DFT results

crystalline TiW/a-HfO<sub>2</sub> interface, with 4.5 O/nm² at the interface by r²SCAN with HSE06 band edges (remark: a learned potential made the glass; doubtful) => hole injection barrier 4.25 eV